## α-yttrium sulfide fluoride (P4/nmm, tetragonal), conduction-band electrons
HSE06 + SOC results
300 K Seebeck coefficient when doped to 1e+18 carriers per cubic centimeter: -385 uV/K
300 K Seebeck coefficient when doped to 1e+19 carriers per cubic centimeter: -196 uV/K
300 K Seebeck coefficient when doped to 1e+20 carriers per cubic centimeter: -59 uV/K